When Ag2GeO3 (P-1) is calculated with r2SCAN, the cell volume is 162.2 Å³ and the number of atoms in the cell is 12.
We ran r²SCAN+rVV10 on Sc4Sb2S9 (C2/m) and found that its cell volume is 689.7 Å³, its number of atoms in the cell is 30 and its volume per atom is 22.99 Å³.
When Cu4Br3Cl (Pm-3m) is calculated with PET-MAD-S 1.6 (machine-learned potential), the cell volume is 147.2 Å³ and the number of atoms in the cell is 8.
We ran r²SCAN+rVV10 on Ge3Ir2Te3 (R-3) and found that its cell volume (hexagonal axes, 96 atoms) is 2170 Å³.
We ran PBE on CaCo2O4 (Pmmn) and found that its cell volume (Z = 4) is 306.9 Å³ and its volume per atom is 10.96 Å³.
When In2AsSb (P3m1) is calculated with MACE-MPA-0 (machine-learned potential), the cell volume is 131.4 Å³ and the number of formula units Z is 1.
When antiperovskite Y3TlC is calculated with PET-OMat-S (machine-learned potential), the cell volume (5 atoms) is 119.1 Å³.
When Ni3Ag3Sn2 (R3m) is calculated with MACE-MPA-0 (machine-learned potential), the cell volume (hexagonal axes, 24 atoms) is 386.8 Å³.
We ran r²SCAN+U on Ru2VO4F2 (Pbcn) and found that its cell volume is 392.4 Å³, its number of atoms in the cell is 36 and its volume per atom is 10.90 Å³.
When La2CoMnO6 (P21/c) is calculated with PBE, the cell volume is 238.8 Å³ and the number of formula units Z is 2.
When LiAu2F4 (Fd-3m) is calculated with LDA, the cell volume (56 atoms) is 753.9 Å³ and the volume per atom is 13.46 Å³.
When Sc2Ir3Zn (P-3m1) is calculated with LDA, the cell volume (6 atoms) is 88.70 Å³.